[r²SCAN shifted to the HSE06 gap + SOC] RaAt2 in Fm-3m: refractive index at long wavelengths = 2.09, electronic permittivity = 4.35, refractive index at 589 nm = 2.21, Abbe number = 11, onset of direct absorption at 1 per μm = 2.89 eV, computed onset above band gap = 0.05 eV
[r²SCAN+U+rVV10 shifted to the HSE06 gap] Ti2IBr2Cl in Pmn21: refractive index at long wavelengths = 1.98, electronic permittivity = 3.94, refractive index at 589 nm = 2.06, birefringence at long wavelengths = 0.102, birefringence at 589 nm = 0.161, onset of direct absorption at 1 per μm = 2.74 eV
[r²SCAN+rVV10 shifted to the HSE06 gap] PbBiInCl6 (lead bismuth indium chloride) in P-31c: refractive index at long wavelengths = 2.05, electronic permittivity = 4.21, refractive index at 589 nm = 2.16, birefringence at long wavelengths = 0.028, birefringence at 589 nm = 0.021, Abbe number = 12
[r²SCAN shifted to the HSE06 gap + SOC] Ra-Mg-Bi compound RaMg2Bi2 in P-3m1: refractive index at long wavelengths = 3.54, electronic permittivity = 12.5, refractive index at 589 nm = 3.92, birefringence at long wavelengths = 0.055, birefringence at 589 nm = 0.551, onset of direct absorption at 1 per μm = 0.55 eV
[r²SCAN+rVV10 shifted to the HSE06 gap] MgGeSb2 in I-42d: refractive index at long wavelengths = 3.55, electronic permittivity = 12.6, refractive index at 589 nm = 3.53, birefringence at long wavelengths = 0.093, birefringence at 589 nm = 0.537, onset of direct absorption at 1 per μm = 1.20 eV
[r²SCAN+rVV10 shifted to the HSE06 gap] FeMoTe2 (iron molybdenum telluride) in P3m1: refractive index at long wavelengths = 4.69, electronic permittivity = 22.0, refractive index at 589 nm = 3.82, birefringence at long wavelengths = 0.996, birefringence at 589 nm = 0.485, onset of direct absorption at 1 per μm = 0.68 eV
[r²SCAN shifted to the HSE06 gap] LuMg2MnH8 (lutetium magnesium manganese hydride) in P-3m1: refractive index at long wavelengths = 2.36, electronic permittivity = 5.59, refractive index at 589 nm = 2.49, birefringence at long wavelengths = 0.113, birefringence at 589 nm = 0.130, onset of direct absorption at 1 per μm = 3.08 eV
[r²SCAN shifted to the HSE06 gap] Ga5P3Te2S in Pmm2: refractive index at long wavelengths = 2.95, electronic permittivity = 8.72, refractive index at 589 nm = 3.32, birefringence at long wavelengths = 0.036, birefringence at 589 nm = 0.035, onset of direct absorption at 1 per μm = 2.18 eV
[r²SCAN shifted to the HSE06 gap] Tl2(IO3)3 in P-1: refractive index at long wavelengths = 2.09, electronic permittivity = 4.38, refractive index at 589 nm = 2.18, birefringence at long wavelengths = 0.142, birefringence at 589 nm = 0.167, Abbe number = 17
[r²SCAN shifted to the HSE06 gap + SOC] K2CeUO6 in Fm-3m: refractive index at long wavelengths = 2.01, electronic permittivity = 4.05, refractive index at 589 nm = 2.09, Abbe number = 18, onset of direct absorption at 1 per μm = 3.79 eV, computed onset above band gap = 0.48 eV
[r²SCAN+U+rVV10 shifted to the HSE06 gap] RbNaMnCl4 in P21/m: refractive index at long wavelengths = 1.63, electronic permittivity = 2.65, refractive index at 589 nm = 1.65, birefringence at long wavelengths = 0.021, birefringence at 589 nm = 0.022, Abbe number = 43
[r²SCAN+rVV10 shifted to the HSE06 gap] C12H8N2O7S in Cc: refractive index at long wavelengths = 1.81, electronic permittivity = 3.27, refractive index at 589 nm = 1.87, birefringence at long wavelengths = 0.212, birefringence at 589 nm = 0.232, Abbe number = 16